Computed values

- rhombohedral In₄ZnCdO₈ [No. 160]: r²SCAN energy of formation -1.7 eV/atom
- Y₁.₇₉₂Sc₀.₂₀₈O₃ [No. 206], random solid solution: r²SCAN energy of formation -3.9 eV/atom